Computed values

Li₂MoO₄ (space group Fddd) / PBE / unit cell volume (Z = 8): 892.1 Å³
K₂CN₂ (space group C2/m) / MACE-MPA-0 (machine-learned potential) / unit cell volume (Z = 2): 181.4 Å³ / volume per atom: 18.14 Å³
NaLiZn₃O₄ (space group Cm) / r2SCAN / unit cell volume: 204.5 Å³ / number of atoms in the cell: 18
hexagonal GaTe (space group P63/mmc) / PBE+D3(BJ) / unit cell volume (8 atoms): 239.3 Å³ / volume per atom: 29.91 Å³